DFT results

| Formula | Space group | Method | 450 nm reflectance [%] | 550 nm reflectance [%] | 633 nm reflectance [%] | 650 nm reflectance [%] |
|---|---|---|---|---|---|---|
| RhAu5Zn6 | Immm | r2SCAN | 57 | 60 | 73 | 75 |